DFT results

Q: What does DFT-r2SCAN give for orthorhombic Mg<sub>5</sub>Pd<sub>6</sub>P in Cmmm, no. 65?
A: The interband contribution to ε<sub>2</sub> at 3 eV is 8.2 and the interband contribution to ε<sub>2</sub> at 5 eV is 5.7.

Task: estimate the DFT-r2SCAN result for orthorhombic Hf<sub>4</sub>Ti<sub>3</sub>Nb in Pmm2, no. 25.
Answer: interband contribution to ε<sub>2</sub> at 0.5 eV 60, interband contribution to ε<sub>2</sub> at 0.75 eV 47, interband contribution to ε<sub>2</sub> at 1 eV 41, interband contribution to ε<sub>2</sub> at 1.25 eV 40, interband contribution to ε<sub>2</sub> at 1.5 eV 37 and interband contribution to ε<sub>2</sub> at 2 eV 29

Q: What does DFT-r2SCAN give for Sc3ZnC in Pm-3m?
A: The interband contribution to ε<sub>2</sub> at 3 eV is 11 and the interband contribution to ε<sub>2</sub> at 5 eV is 13.

Q: What does DFT-r2SCAN give for orthorhombic La<sub>3</sub>Al<sub>5</sub> in Cmcm, no. 63?
A: The interband contribution to ε<sub>2</sub> at 3 eV is 12 and the interband contribution to ε<sub>2</sub> at 5 eV is 9.8.

Task: estimate the DFT-r2SCAN result for tetragonal Y<sub>2</sub>Pt<sub>4</sub>Ga<sub>3</sub>Al in P-4m2, no. 115.
Answer: interband contribution to ε<sub>2</sub> at 3 eV 8.0 and interband contribution to ε<sub>2</sub> at 5 eV 7.2

Task: estimate the DFT-r2SCAN result for orthorhombic LaRh<sub>3</sub>SnB in Cmcm, no. 63.
Answer: interband contribution to ε<sub>2</sub> at 3 eV 13 and interband contribution to ε<sub>2</sub> at 5 eV 7.1

Q: What does DFT-r2SCAN give for orthorhombic Sc<sub>3</sub>AlO in Cmcm, no. 63?
A: The interband contribution to ε<sub>2</sub> at 3 eV is 8.5 and the interband contribution to ε<sub>2</sub> at 5 eV is 6.0.

Task: estimate the DFT-r2SCAN result for orthorhombic ZrNi<sub>2</sub> in Cmcm, no. 63.
Answer: interband contribution to ε<sub>2</sub> at 0.5 eV 90, interband contribution to ε<sub>2</sub> at 0.75 eV 55, interband contribution to ε<sub>2</sub> at 1 eV 42, interband contribution to ε<sub>2</sub> at 1.25 eV 43, interband contribution to ε<sub>2</sub> at 1.5 eV 33 and interband contribution to ε<sub>2</sub> at 2 eV 23

Q: What does DFT-r2SCAN give for orthorhombic HfRhGa<sub>2</sub> in Cmcm, no. 63?
A: The interband contribution to ε<sub>2</sub> at 0.5 eV is 32, the interband contribution to ε<sub>2</sub> at 0.75 eV is 24, the interband contribution to ε<sub>2</sub> at 1 eV is 20, the interband contribution to ε<sub>2</sub> at 1.25 eV is 22, the interband contribution to ε<sub>2</sub> at 1.5 eV is 33 and the interband contribution to ε<sub>2</sub> at 2 eV is 17.

Q: What does DFT-r2SCAN give for hexagonal YNiAs in P-6m2, no. 187?
A: The interband contribution to ε<sub>2</sub> at 3 eV is 6.0 and the interband contribution to ε<sub>2</sub> at 5 eV is 8.6.

Task: estimate the DFT-r2SCAN result for orthorhombic V<sub>6</sub>WMo<sub>2</sub> in Fmmm, no. 69.
Answer: interband contribution to ε<sub>2</sub> at 3 eV 21 and interband contribution to ε<sub>2</sub> at 5 eV 13

Q: What does DFT-r2SCAN give for CaLaNi4In2 in Pmm2?
A: The interband contribution to ε<sub>2</sub> at 0.5 eV is 70, the interband contribution to ε<sub>2</sub> at 0.75 eV is 59, the interband contribution to ε<sub>2</sub> at 1 eV is 37, the interband contribution to ε<sub>2</sub> at 1.25 eV is 28, the interband contribution to ε<sub>2</sub> at 1.5 eV is 21 and the interband contribution to ε<sub>2</sub> at 2 eV is 15.

Q: What does DFT-r2SCAN give for tetragonal La<sub>2</sub>Ir<sub>2</sub>AsPO<sub>2</sub> in P4mm, no. 99?
A: The interband contribution to ε<sub>2</sub> at 3 eV is 8.6 and the interband contribution to ε<sub>2</sub> at 5 eV is 6.0.

Q: What does DFT-r2SCAN give for tetragonal Sr<sub>2</sub>ZnIn in P4/mmm, no. 123?
A: The interband contribution to ε<sub>2</sub> at 0.5 eV is 146, the interband contribution to ε<sub>2</sub> at 0.75 eV is 45, the interband contribution to ε<sub>2</sub> at 1 eV is 21, the interband contribution to ε<sub>2</sub> at 1.25 eV is 18, the interband contribution to ε<sub>2</sub> at 1.5 eV is 15 and the interband contribution to ε<sub>2</sub> at 2 eV is 11.

Task: estimate the DFT-r2SCAN result for MnPd3 in Fm-3m.
Answer: interband contribution to ε<sub>2</sub> at 0.5 eV 76, interband contribution to ε<sub>2</sub> at 0.75 eV 59, interband contribution to ε<sub>2</sub> at 1 eV 39, interband contribution to ε<sub>2</sub> at 1.25 eV 33, interband contribution to ε<sub>2</sub> at 1.5 eV 36 and interband contribution to ε<sub>2</sub> at 2 eV 24

Q: What does DFT-r2SCAN give for tetragonal La<sub>2</sub>Pd<sub>4</sub>CuAs<sub>3</sub> in P-4m2, no. 115?
A: The interband contribution to ε<sub>2</sub> at 0.5 eV is 55, the interband contribution to ε<sub>2</sub> at 0.75 eV is 37, the interband contribution to ε<sub>2</sub> at 1 eV is 19, the interband contribution to ε<sub>2</sub> at 1.25 eV is 15, the interband contribution to ε<sub>2</sub> at 1.5 eV is 19 and the interband contribution to ε<sub>2</sub> at 2 eV is 12.